Formula; Space group; Functional; Result
Cs2Hg3Te4; Ibam; DFT-PBE; "unit cell volume 1478 Å³; number of atoms in the cell 36"
Li2MnSnS4; I-42m; MACE-MPA-0 (machine-learned potential); unit cell volume (Z = 2) 353.3 Å³
InBiO4; C2/c; DFT (r2SCAN); unit cell volume (24 atoms) 302.8 Å³
SrZrSe3 (strontium zirconium selenide); Pnma; DFT (r2SCAN); unit cell volume (20 atoms) 525.0 Å³